Simulation summary

At the revTPSS level, rutile-type ZrO2 (space group #136) shows a cell volume (Z = 2) of 77.90 Å³ and a volume per atom of 12.98 Å³.